{"compound": "AuPdF₅", "space_group": "P-1", "system": "evaluated at temperature T = 300 K", "method": "r²SCAN", "lattice thermal conductivity within one 100 nm grain (a) [W/(m K)]": 1.9, "lattice thermal conductivity within one 100 nm grain (b) [W/(m K)]": 2.3, "lattice thermal conductivity within one 100 nm grain (c) [W/(m K)]": 2.5}
{"compound": "Na₂RbP", "space_group": "Pmmn", "system": "keeping the CsNa₂P lattice", "method": "HSE06", "lowest optical phonon at the zone centre (negative if imaginary) [cm⁻¹]": 45.31}
{"compound": "MoVN₂", "space_group": "P-6m2", "method": "r²SCAN", "shear modulus [GPa]": 237, "Young's modulus [GPa]": 584}
{"compound": "BiRhCa", "space_group": "Pnma", "method": "r²SCAN", "energy of formation [eV per atom]": -0.6}